Ca$_{2}$P$_{2}$Se$_{6}$ in #14, at 300 kelvin by DFT-r2SCAN → lattice thermal conductivity along the a axis within a single 100 nm grain 0.76 W/mK, b-axis lattice thermal conductivity of a single 100 nm grain 0.81 W/mK, lattice contribution to the thermal conductivity along c within one grain of size 100 nm 0.74 W/mK